DFT results

Calculations on Li5 Nb5 O18 W1 (P3, no. 143) with r²SCANh yield a volume per atom of 10.8 Å³/atom.
Calculations on Ba2YOsO6 (Fm-3m) with DFT-r2SCAN yield a volume per atom of 14.7 Å³/atom.